{"compound": "cubic TiS₂", "method": "r2SCAN-L", "unit-cell volume (Z = 16) [Å³]": 935.3, "volume per atom [Å³]": 19.49}